Within r2SCAN+rVV10, C13H10N4O [P-1] is found to have an electron DOS mass m_de of 2.9 m_0, an effective density of states at the conduction band edge at 300 K of 1.2e+20 cm^-3, a ΔE to next CB of 0.13 eV, a hole effective mass m_h* of 16 m_0, a m_dh* of 12 m_0 and an effective DOS N_v (T = 300 K) of 1.1e+21 cm^-3.
Zn16Ca6N [Im-3m] was studied in r2SCAN, where its mean Bader basin volume V_Bader of Ca equals 13.7 Å^3, its mean Bader basin volume V_Bader of Zn equals 19.2 Å^3 and its mean Bader basin volume V_Bader of N equals 19.3 Å^3.
Within PBEsol+U, a N atom occupying an O lattice site (N_O) in rocksalt zinc monoxide (25% N) (remark: doubtful) is found to have a total spin magnetic moment of the cell of 0.365 Bohr magnetons and a highest spin magnetic moment among all atomic sites of 0.170 Bohr magnetons.
Li2CsCl3 [Pbcn] was studied in r2SCAN+rVV10, where its electric field gradient V_zz at Cs equals -1.60 ×10²¹ V/m², its EFG asymmetry (Cs) equals 0.60, its magnitude of e²qQ/h at the Cs site equals 0.133 MHz, its max. NQR freq. (Cs) equals 0.027 MHz, its electric field gradient V_zz at Li equals 0.05 ×10²¹ V/m² and its EFG asymmetry (Li) equals 0.24.